Calculated properties

According to PET-OMat-S (machine-learned potential), Ca₄SnN₄ in No. 2 has a unit cell volume (18 atoms) of 306.0 Å³ and a volume per atom of 17.00 Å³.

According to DFT-r2SCAN, LiMgAl4 in F-43m has a unit cell volume of 439.1 Å³, a number of formula units Z of 4 and a volume per atom of 18.30 Å³.

At the DFT-PBEsol level, beta-CrPO₄ in No. 63 (remark: not the ground state) shows a unit cell volume of 245.8 Å³ and a number of formula units Z of 4.

According to DFT-PBEsol, ZrMoSi₆ in No. 123 has a unit cell volume of 115.9 Å³ and a number of atoms in the cell of 8.

At the DFT-r2SCAN level, KSbO3-type La₃Ir₃O₁₁ shows a cell volume (68 atoms) of 857.5 Å³.

According to r2SCAN+rVV10, Hg₃Tl₆Se₂S in No. 12 has a unit cell volume of 714.5 Å³ and a number of atoms in the cell of 24.

At the r2SCAN+rVV10 level, Cs2PtI4 in P4/mmm shows a cell volume of 341.0 Å³, a number of formula units Z of 1 and a volume per atom of 48.72 Å³.

According to PET-OMAD-S (machine-learned potential), Al4P3As in I-42m has a conventional cell volume of 336.4 Å³ and a number of formula units Z of 2.

According to DFT-r2SCAN, Pt₂Ge in No. 139 has a cell volume V (Z = 2) of 99.73 Å³ and a volume per atom of 16.62 Å³.

At the vdW-DF2 level, KO3Br in P21/m shows a unit-cell volume (Z = 2) of 191.1 Å³.

According to DFT-r2SCAN, Ga₃AlNSbAs₂ in No. 6 has a conventional cell volume of 164.3 Å³ and a number of atoms in the cell of 8.

According to DFT-PBEsol, VNb₂TaC₄ in No. 25 has a unit cell volume (8 atoms) of 84.04 Å³.